DFT results

| crystal | space group | case | method | calculated smallest direct gap [eV] |
|---|---|---|---|---|
| Ruddlesden-Popper Ba2ZrO4 | I4/mmm | - | HSE06 hybrid DFT | 4.761 |
| rhombohedral GeSc<sub>2</sub>Te<sub>4</sub> | R-3m | (0001) biaxial strain, ε = +1.5% | HSE06 hybrid DFT | 1.527 |
| SnGe | Pmma | (001) surface, 6.2 Å film, hydrogen-capped | optPBE-vdW | 0.598 |
| rhombohedral BaCsF<sub>3</sub> | R3c | - | evGW0@PBEsol | 9.203 |
| trigonal MgSb<sub>4</sub>Te<sub>7</sub> | P-3m1 | - | vdW-DF-cx | 0.325 |
| titanite-type CaGe<sub>2</sub>O<sub>5</sub> | C2/c | shear strain of +3.6% between the [100] and [010] directions | WC | 2.648 |
| trigonal Zn<sub>3</sub>Be<sub>3</sub>S<sub>4</sub>Te<sub>2</sub> | P3m1 | (0001) biaxial strain, ε = +1.5% | DFT-LDA | 1.249 |
| rhombohedral ordered Si<sub>0.1</sub>Ge<sub>0.9</sub> | R3m | - | r2SCAN meta-GGA | 0.529 |